Calculated properties

## pyrope garnet Mg3Al2Si3O12, oxygen vacancy defect
HSE06 results
remark: further charges may be stable
(2+/0) defect level above the top of the valence band: 3.90 eV
(2+/0) defect level below the bottom of the conduction band: 3.16 eV